DFT results

| Compound | Space group | Method | Remark | Result |
|---|---|---|---|---|
| SnZrO3 | Pm-3m | RPBE | - | cell volume (5 atoms) 74.11 Å³ |
| Y2Pt4GaGe3 | P-4m2 | r²SCAN | - | unit-cell volume (Z = 1) 183.5 Å³; volume per atom 18.35 Å³ |
| Ni4Rh | I4/mmm | r²SCAN | - | cell volume 113.3 Å³; number of formula units Z 2 |
| Sn4Pb2STe5 | P3m1 | r²SCAN | - | conventional cell volume (12 atoms) 380.6 Å³ |
| Sc2InHf2N5 | R-3m | MACE-MPA-0 (machine-learned potential) | - | volume of the conventional unit cell (hexagonal axes, 30 atoms) 405.7 Å³; volume per atom 13.52 Å³ |
| LaB4C4 | P-6m2 | GGA-PBEsol | - | unit cell volume 115.3 Å³; number of formula units Z 1; volume per atom 12.81 Å³ |
| Hg2InGa2AlS8 | P-4 | HSE06+D3 | - | unit cell volume 312.8 Å³; number of formula units Z 1 |
| HfSiC2 | P63mc | PET-MAD-S 1.6+D3(BJ) (machine-learned potential) | - | unit cell volume 103.9 Å³; number of atoms in the cell 8; volume per atom 12.98 Å³ |
| Sc2ZrGaC | P4/mmm | PET-OMat-S (machine-learned potential) | - | unit-cell volume (Z = 1) 90.12 Å³ |
| In2AlGaSb4 | R3m | PET-OMat-S (machine-learned potential) | - | volume of the conventional unit cell (hexagonal axes, 24 atoms) 798.8 Å³ |
| CaCuAs | I4_1md | rMS-RPBEl | - | cell volume V 248.4 Å³; number of atoms in the cell 12 |
| α-CW2 | P-3m1 | r2SCAN+rVV10 | - | unit cell volume 37.45 Å³; number of atoms in the cell 3; volume per atom 12.48 Å³ |
| Sr2CoGaAsO3 | P4/nmm | r²SCAN | - | unit cell volume 238.6 Å³; number of formula units Z 2 |
| ZrSiC2 | R3m | GGA-PBE | - | cell volume V (hexagonal axes, Z = 3) 161.4 Å³ |
| NaBi2TaO6 | R3 | SevenNet-l3i5 (machine-learned potential) | - | unit-cell volume (hexagonal axes) 450.2 Å³; number of formula units Z 3 |
| Cs2Zn3I8 | Cm | r2SCAN+rVV10 | - | unit-cell volume (26 atoms) 1063 Å³; volume per atom 40.88 Å³ |
| Rb2VTe2S | P-1 | r2SCAN+rVV10 | - | cell volume V (12 atoms) 440.5 Å³ |
| ScTiAg | P4/nmm | r²SCAN | - | unit-cell volume 115.0 Å³; number of atoms in the cell 6 |
| W2MoGe6 | C222 | r²SCAN | - | conventional cell volume (18 atoms) 271.0 Å³ |
| HfSSe | Pnma | r²SCAN | - | unit cell volume 257.8 Å³; number of formula units Z 4 |
| Ca5P3F | P6_3/mcm | r2SCAN+rVV10 | - | volume of the conventional unit cell 377.1 Å³; number of formula units Z 2; volume per atom 20.95 Å³ |
| Zr2Pt3S2Se8 | P-3m1 | GFN1-xTB (tight binding) | doubtful: it relaxed to a cell whose proportions differ from the given one's by over 8% | volume of the unit cell (Z = 1) 300.2 Å³; volume per atom 20.01 Å³ |
| Zn2CoMoO6 | R3 | r2SCAN+U | - | volume of the unit cell (hexagonal axes, Z = 3) 321.0 Å³ |
| Cs2Li4PSb | Pmm2 | HISS+SOC | - | unit-cell volume 225.7 Å³; number of atoms in the cell 8; volume per atom 28.22 Å³ |
| Rb5AgO2Se | P4/mmm | MACE-MPA-0 (machine-learned potential) | - | unit-cell volume (Z = 1) 298.6 Å³; volume per atom 33.18 Å³ |
| face-centered cubic titanium | - | PET-OMat-S (machine-learned potential) | - | conventional cell volume 68.94 Å³; number of atoms in the cell 4 |
| ZrGeSiO6 | P2 | r²SCAN | - | volume of the conventional unit cell (Z = 1) 163.8 Å³ |
| ZrGeSi2O8 | P2/m | GGA-PBE | - | conventional cell volume (12 atoms) 116.2 Å³; volume per atom 9.679 Å³ |
| Ti4C3N | Pm-3m | GGA-PBEsol | - | conventional cell volume (Z = 1) 77.80 Å³ |
| TiZr3Nb2N6 | P-6m2 | r²SCAN | - | unit-cell volume 133.5 Å³; number of formula units Z 1 |
| anatase titanium(IV) oxide | I4_1/amd | GGA-PBEsol | - | cell volume (Z = 4) 136.0 Å³ |
| HfZrSi2Se2 | Imma | GGA-PBEsol | - | volume of the unit cell (24 atoms) 428.1 Å³ |